formula; space group; case; theory; result
Sc2MgAu4Al2; Amm2; no spin; r²SCAN; "density 9.64 g/cm^3; crystal binding energy relative to isolated atoms 4.10 eV atom⁻¹; N(EF) 0.567 per eV per atom"
vacancy-ordered double perovskite Rb₂PtCl₆; -; -; r²SCAN; "Voigt–Reuss–Hill shear modulus 9.11 GPa; polycrystalline Young's modulus (Hill) 22.96 GPa; elastic stiffness constant C11 25.22 GPa; elastic stiffness constant C12 11.24 GPa; elastic stiffness constant C44 10.88 GPa"